First-principles data

NaSr3SbO6 [R-3c] | r²SCAN+rVV10 | energy of formation -2.7 eV/atom
Er2Si4CN6 [P2_1/c] | DFT-r2SCAN | energy of formation -1.4 eV/atom
Sn3TiS7Te [P3m1] | rVV10 | energy of formation -0.6 eV/atom
KCoMnS3 [P21/m] | DFT-r2SCAN | energy of formation -0.9 eV/atom
SnCu2Y2 [P4/mbm] | DFT-r2SCAN | energy of formation -0.5 eV/atom
SnBe2GeP4 [I-4] | DFT-PBEsol | energy of formation -0.2 eV/atom
AlCu2Ca [P6_3/mmc] | WC | energy of formation -0.2 eV/atom
NaRb5SOTe [P4mm] | r²SCAN+D3(BJ)-ATM (remark: doubtful: it includes the strain energy of another functional's geometry) | energy of formation -1.2 eV/atom